Computed values

We ran PET-MAD-S 1.6 (machine-learned potential) on Ba2MgWS6 in Fm-3m and found that its bulk modulus B is 66 GPa. When ZnAs2O3Cl2 in Pnma, no. 62 is calculated with r2SCAN, of the electrons alone, at long wavelengths, the birefringence is 0.117 and the optical index n is 1.933.